Simulation summary

| crystal | space group | method | plasma energy of the free electrons [eV] |
|---|---|---|---|
| Ti-Pd-Au compound Ti4Pd15Au | P4/mmm | r2SCAN, from the optical spectrum | 3.26 |
| Ta-W compound Ta11W5 | Pm | r2SCAN, from the optical spectrum | 7.13 |